First-principles data

When CaBiO(CO3)F (Pcca) is calculated with r2SCAN, the B_0 is 96 GPa.

We ran r2SCAN on Tl-1212 TlBa2YCu2O7 and found that its B_0 is 111 GPa.

When α-CsReO4 (I41/amd) is calculated with r2SCAN, the B_0 is 18 GPa.

When MgNi3CoMnO7 (C2/m) is calculated with r2SCAN, the B_0 is 176 GPa, the shear elastic modulus is 87 GPa and the E-modulus is 225 GPa.